| Compound | Space group | Functional | Remark | Magnetic moment [μB per formula unit] |
|---|---|---|---|---|
| Mn4Fe8CoNi | C2, #5 | r²SCAN | doubtful: the result may owe much to the strain of another method's geometry; another spin order may be lower | 35.48 |
| MnTe2 | Pa-3 | HSE | other calculations of this phase find no net moment | 1.02 |
| EuPtIn2 | Cmcm | r²SCAN | - | 7.1 |
| Sm2Ni2I | P63/mmc, #194 | r²SCAN | 4f moments left out; the magnetic order is undecided | 0.1 |
| hafnium tungstate | P-3m1, #164 | GGA-PBE | - | 0.00 |
| LiSb(BO3)2 | R-3, #148 | HSE | - | 0.00 |
| Fe3CoPtNi | P3m1, #156 | r²SCAN | another spin order may be lower | 10.99 |
| FeCo4 | I4/m, #87 | r²SCAN | - | 10.52 |
| Li5NiCuSi2 | P3m1, #156 | GGA-PBEsol | - | 0.00 |
| Rb2CuNiF6 | Fm-3m | r²SCAN | another spin order may be lower | 1.0 |
| ScHf3C4 | C2/m | r²SCAN | - | 0.00 |
| CuMg2GaSe4 | I-42m | r²SCAN+rVV10 | - | 0.00 |
| Pt2Si | Fm-3m | r²SCAN | - | 0.00 |
| ZrCr4In8 | Fmm2, #42 | GGA-PBE | - | 0.00 |
| LiTmCu4 | F-43m, #216 | r²SCAN | 4f moments left out | 0.00 |
| rock salt dysprosium monosulfide | - | r²SCAN+SOC | not the ground state | 4.42 |
| CaCdZn4 | P-6m2, #187 | r²SCAN | - | 0.00 |
| RbCoSnF7 | Cmcm, #63 | PBE+U | - | 0.00 |
| Re3S2Br2Cl3 | C2/m, #12 | GGA-PBE | - | 0.00 |
| Be4B6O13 | I-43m | HSE | - | 0.00 |
| Ba3CaPd | Cm | BEEF-vdW | - | 0.00 |
| chromium mononitride | I4/mmm, #139 | optB86b-vdW | - | 0.00 |
| MnAl3As4 | P-43m, #215 | r²SCAN | - | 4.0 |
| sodium thallide | Fd-3m, #227 | r²SCAN | - | 0.00 |
| Mn6Co5Pt | Immm, #71 | GGA-PBEsol | - | 24.91 |
| InGa3 | Pmmn, #59 | r²SCAN | - | 0.00 |
| TlAg2CuTe2 | P-1, #2 | r²SCAN+rVV10 | - | 0.00 |
| Cs3Pb4CuF12 | I-42m, #121 | HSE | - | 0.00 |
| LiMnCl3 | R-3, #148 | SCAN | other calculations of this phase find no net moment | 5.0 |
| Fe7NiRh | P1, #1 | r²SCAN | - | 21.43 |
| NaSnP | R3m, #160 | HSE06+D3 | - | 0.00 |
| L10 iron palladium | P4/mmm, #123 | GGA-PBE | - | 3.25 |